First-principles data

Compound; Symmetry; System; Functional; Sommerfeld parameter γ [mJ/(mol K²)]
SrNiCu2; R-3m; (10-10) surface, 3.6 Å film; PBEsol+DMFT; 18.104